At the HSE06 level, monoclinic V$_2$Se$_3$ [C2/m] shows a computed band gap energy E$_g$ of the free-standing monolayer of 0.66 eV.